Computed values

non-crystalline Ag18Te82 by r2SCAN+rVV10 (remark: a learned potential made the glass) => phonon entropy S_ph (T = 300 K) 6.24 k_B per atom, ZPE 15.6 meV per atom
tetragonal ScTiRh6 (space group P4/mmm) by r2SCAN meta-GGA => energy above the convex hull 1 meV per atom, cohesive energy per atom 5.83 eV per atom, Fermi-level density of states 0.91 per eV per atom, γ_band 17.12 mJ/(mol K²), D_calc 10.26 g/cm3
HfTiS6 (space group Pm) by r2SCAN+rVV10 => vibrational contribution to the entropy at 50 K 16.0 J/(mol K), vibrational contribution to the entropy at 100 K 58.4 J/(mol K), vibrational contribution to the entropy at 200 K 144.8 J/(mol K), vibrational contribution to the entropy at 298 K 211.2 J/(mol K), vibrational contribution to the entropy at 600 K 340.8 J/(mol K), vibrational contribution to the entropy at 1000 K 440.0 J/(mol K)
Zr2Ir3Sn2 (space group R3m) by r2SCAN meta-GGA => energy above the convex hull 33 meV per atom, cohesive energy per atom 6.36 eV per atom, Fermi-level density of states 0.49 per eV per atom, γ_band 8.19 mJ/(mol K²), D_calc 12.44 g/cm3, SOC-corrected formation energy -0.735 eV per atom
tetragonal Ta3Ga2 (space group P4/mbm) by DFT (PBEsol) => softest optical mode frequency at q = 0 (negative if unstable) 81.82 cm^-1, mean coefficient of linear thermal expansion at T = 300 K 6.878 ppm/K, macroscopic Grüneisen parameter at 300 K 1.719, heat capacity C_p at 300 K 119.40 J/(mol K), standard entropy at 298.15 K 165.15 J/(mol K)
MoSi2-type Cr2Al by PBEsol+DMFT => electronic specific heat coefficient 9.843 mJ/(mol K²)
orthorhombic Ag2CdCl5 (space group Cmcm) by r2SCAN+rVV10 => energy above the convex hull 58 meV per atom, cohesive energy per atom 2.66 eV per atom, Fermi-level density of states 0.26 per eV per atom, γ_band 4.88 mJ/(mol K²), D_calc 4.07 g/cm3
orthorhombic BaRuN3 (space group Pmc2_1) by PBEsol+DMFT => electronic specific heat coefficient 4.205 mJ/(mol K²)